First-principles data

Within r2SCAN, static, by perturbation theory, PO2 [R3m] is found to have a max. static d_eff (all polarizations parallel) of 1.02 pm/V and a powder-averaged static SHG coefficient of 0.71 pm/V.